DFT results

ScTe [P63/mmc], (20-23) surface | r2SCAN meta-GGA (remark: perhaps lowered by a distortion) | surface energy 0.7 J/m2
copper(II) molybdate-III [No. 2], Re replacing Cu (ReCu), substitution level 1/4 | DFT (PBEsol) (remark: not the ground state; doubtful: the moment doesn't fit the electron count, so bands are partly filled on this k-mesh) | density of states within about 0.4 eV of the Fermi level 0.403 states/eV per atom | spin polarisation near the Fermi level 6.36 % | net spin moment of the cell 1.326 μB | largest spin moment on one atom 0.550 μB
Ag2Al2SeS3 [C2], S vacancy, site 4c at 0.25 0.27 0.7 | HSE06 hybrid DFT | transition level above valence band (+2/0) 1.01 eV | transition level below conduction band (+2/0) 1.91 eV | transition level above valence band (0/-1) 2.51 eV | transition level below conduction band (0/-1) 0.41 eV
Rh3CaP2 [No. 12] | r2SCAN meta-GGA | electrons per atom (filled shells, Rh 4d) 8.4 | band centre from the Fermi level (filled shells, Rh 4d) -2.97 eV | electrons per atom (filled shells, P 3p) 3.6 | band centre from the Fermi level (filled shells, P 3p) -4.73 eV
KNpTe2 [R-3m] | r²SCAN+rVV10 | energy above hull 0.0 meV/atom | cohesive energy 4.15 eV/atom | density 5.99 g/cm³ | formation energy with spin-orbit coupling -1.378 eV/atom
CuTlO2 [No. 194] | r2SCAN meta-GGA | density 8.114 g/cm³ | mean distance to the nearest neighbour 1.935 Å | lattice constant a 3.477 Å | lattice constant c 11.72 Å | mean distance from Tl to its 6 nearest neighbours 2.297 Å
Np3ScRb4S8 [No. 166] | r²SCAN+rVV10 | electron mass (in the ab plane) 0.47 m_e | electron mass (along c) 0.90 m_e
NdYI6 [C2] | r²SCAN+rVV10 | mean electron mass 0.86 m_e
ZnFeCaP [No. 129] | r2SCAN meta-GGA | plasma frequency 4.08 eV | rms Fermi velocity 4.90 ×10⁵ m/s | resistivity times mean free path 18.6 ×10⁻¹⁶ Ω m² | lowest plasma frequency 1.76 eV | highest plasma frequency 4.84 eV | resistivity times mean free path along best axis 14.4 ×10⁻¹⁶ Ω m²
Zn2SnO4 [P4122], Sn 3d5/2 core level | HSE06 hybrid DFT | binding energy from the valence band top 481.06 eV
Ga3AlPAs3 [Amm2] | HSE06 hybrid DFT | calculated band gap 1.7 eV
Pd12Cu3Sn [P4/mmm] | r2SCAN meta-GGA | resistivity times mean free path along worst axis 11.6 ×10⁻¹⁶ Ω m²